DFT results

FLiO<sub>4</sub>SiSr<sub>2</sub> (P2<sub>1</sub>/m), negative charge carriers (e⁻) / HSE06 + SOC / largest ratio of power factor to scattering time at 300 K: 2.8 ×10¹⁰ W/(m K² s) / largest ratio of power factor to scattering time at 600 K: 7.8 ×10¹⁰ W/(m K² s) / largest ratio of power factor to scattering time at 900 K: 14 ×10¹⁰ W/(m K² s)
TlAg(SO4)2 (C2/m) / DFT-r2SCAN / E<sub>form</sub>: -1.17 eV/atom